DFT results

With DFT (PBEsol), we obtain for Cu2Ag [I4/mmm] a density of states within about 0.2 eV of the Fermi level of 0.287 states/eV per atom, a mean Fermi velocity of 10.22 10⁵ m/s and an energy relative to the P63/mmc structure of -106.5 meV/atom.